Calculated properties

## MnZn₃Zr₂ in R3̄m
r2SCAN results
Bader volume averaged over Zr sites: 16.9 Å³
Bader volume averaged over Mn sites: 16.2 Å³
Bader volume averaged over Zn sites: 16.7 Å³

## WRuIr2 in Cmcm
r2SCAN results
Bader volume averaged over W sites: 12.3 Å³
Bader volume averaged over Ru sites: 13.4 Å³
Bader volume averaged over Ir sites: 15.7 Å³

## HfMnRu2 in Fm-3m
r2SCAN results
Bader volume averaged over Hf sites: 12.3 Å³
Bader volume averaged over Mn sites: 11.2 Å³
Bader volume averaged over Ru sites: 18.9 Å³

## GePtZr in Pnma
r2SCAN results
Bader volume averaged over Zr sites: 13.9 Å³
Bader volume averaged over Pt sites: 21.0 Å³
Bader volume averaged over Ge sites: 16.4 Å³

## Ba₄Ca₃Sr in Pmn2₁
r2SCAN results
Bader volume averaged over Ba sites: 50.8 Å³
Bader volume averaged over Sr sites: 53.4 Å³
Bader volume averaged over Ca sites: 63.0 Å³

## Ni₂SnTi in P6₃/mmc
r2SCAN results
Bader volume averaged over Ni sites: 14.4 Å³
Bader volume averaged over Ti sites: 10.6 Å³
Bader volume averaged over Sn sites: 18.8 Å³

## Cs₂Pb₂Se₆U in C2/m
r²SCAN+rVV10 results
Bader volume averaged over Cs sites: 39.0 Å³
Bader volume averaged over Pb sites: 26.2 Å³
Bader volume averaged over U sites: 18.9 Å³
Bader volume averaged over Se sites: 37.4 Å³

## InPd₂Sb in P6̄m2
r2SCAN results
Bader volume averaged over Pd sites: 19.5 Å³
Bader volume averaged over In sites: 19.1 Å³
Bader volume averaged over Sb sites: 22.8 Å³

## N₃PSm in C2/c
r2SCAN results
Bader volume averaged over Sm sites: 15.9 Å³
Bader volume averaged over P sites: 3.5 Å³
Bader volume averaged over N sites: 14.4 Å³

## Pt₉TiV₂ in P4/mmm
r2SCAN results
Bader volume averaged over Ti sites: 8.7 Å³
Bader volume averaged over V sites: 9.3 Å³
Bader volume averaged over Pt sites: 16.9 Å³

## K2BaOsO5 in Immm
r2SCAN results
Bader volume averaged over K sites: 19.1 Å³
Bader volume averaged over Ba sites: 24.1 Å³
Bader volume averaged over Os sites: 9.8 Å³
Bader volume averaged over O sites: 14.2 Å³

## P₃Sr₅ in P6₃/mcm
r²SCAN+rVV10 results
Bader volume averaged over Sr sites: 21.5 Å³
Bader volume averaged over P sites: 40.3 Å³